Simulation summary

Compound  Space group  Functional  Conventional cell volume [Å³]  Number of atoms in the cell
AuIn₃As₂Te₂  #115  HISS  241.7  8